Calculated properties

r2SCAN+D3(BJ) gives TiPt2S2Se4 in P3m1 (at 2 gigapascals) a change in volume of -5.495 %.
r2SCAN meta-GGA predicts that AuAg6 in R-3m (at 5 GPa) has a change in volume of -4.056 %.
r2SCAN meta-GGA gives Ga3BN2P2 in P3m1 (at 9 GPa) a change in volume of -6.423 %.
r2SCAN meta-GGA gives zinc metavanadate in Amm2 (at 8 gigapascals) a change in volume of -9.716 %.
r2SCAN meta-GGA predicts that C4H12Cl2CoN20 in P4nc (at 16 gigapascals) has a change in volume of -24.33 %.
r2SCAN meta-GGA predicts that RaSnF6 in R-3 (at 3 gigapascals) has a change in volume of -5.986 %.
r2SCAN meta-GGA gives Ti3Ni4 in R-3 (at 6 gigapascals) a change in volume of -3.065 %.
DFT (PBEsol) gives CoPd3 in R-3m (at 10 gigapascals) a change in volume of -4.234 %.
r2SCAN meta-GGA gives wurtzite cadmium selenide (at 8 gigapascals) a change in volume of -11.11 %.